First-principles data

| crystal | space group | functional | threshold energy for interband transitions to give ε″ = 1 (most conductive or averaged polarisation) [eV] | lowest plasmon energy (best-conducting or mean polarization) [eV] |
|---|---|---|---|---|
| BiF4 | Cmce | r2SCAN+rVV10, for the best-conducting or the mean polarisation | 1.75 | 1.62 |
| monoclinic WOCl2 | C2/m, no. 12 | r2SCAN+rVV10, for the best-conducting or the mean polarisation | 3.76 | 2.72 |